{"formula": "Cu2ZnSnS4", "sg": "I-4", "xc": "r²SCAN", "direction-averaged coefficient of linear thermal expansion (CLTE) at 300 K [×10⁻⁶ K⁻¹]": 9.8, "mean coefficient of linear thermal expansion from 300 to 1000 K [×10⁻⁶ K⁻¹]": 10.7, "α_L (full QHA, 300 K) [×10⁻⁶ K⁻¹]": 10.3, "average Gruneisen parameter at 300 K": 1.17, "thermal pressure slope α_V·K_T at 300 K [MPa/K]": 2.2, "zero-point volume expansion [% of volume]": 0.59}
{"formula": "Be₂TeSe", "sg": "I4̄2d, No. 122", "xc": "r²SCAN", "direction-averaged coefficient of linear thermal expansion (CLTE) at 300 K [×10⁻⁶ K⁻¹]": 8.1, "mean coefficient of linear thermal expansion from 300 to 1000 K [×10⁻⁶ K⁻¹]": 9.9, "α_L (full QHA, 300 K) [×10⁻⁶ K⁻¹]": 8.3, "average Gruneisen parameter at 300 K": 0.95, "thermal pressure slope α_V·K_T at 300 K [MPa/K]": 1.6, "zero-point volume expansion [% of volume]": 0.87}